At the r²SCAN and HSE06 level, CuS3O9 in Cc (remark: signs depend on the cell's orientation) shows an e11 coefficient of -0.04 C/m2, an e12 coefficient of 0.03 C/m2, an e13 coefficient of 0.06 C/m2, an e15 coefficient of -0.17 C/m2, an e24 coefficient of 0.04 C/m2 and an e26 coefficient of 0.06 C/m2.
According to r²SCAN+rVV10 and r²SCAN, Mg3Al2Se6 in R3, rhombohedral (remark: signs depend on the cell's orientation) has an e11 coefficient of -0.06 C/m2, an e14 coefficient of 0.01 C/m2, an e15 coefficient of -0.17 C/m2, an e22 coefficient of 0.00 C/m2, an e31 coefficient of -0.17 C/m2 and an e33 coefficient of 0.19 C/m2.
At the r²SCAN+rVV10 and r²SCAN level, ordered Ga0.2Al0.8Sb in Imm2, orthorhombic (remark: signs depend on the cell's orientation) shows an e15 coefficient of -0.11 C/m2, an e24 coefficient of 0.11 C/m2, an e31 coefficient of -0.11 C/m2, an e32 coefficient of 0.11 C/m2 and an e33 coefficient of 0.00 C/m2.
At the r²SCAN+U and HSE06 level, BiNiTaO6 in P4_2nm, tetragonal (remark: signs depend on the cell's orientation) shows an e15 coefficient of -0.76 C/m2, an e31 coefficient of -0.64 C/m2 and an e33 coefficient of -0.02 C/m2.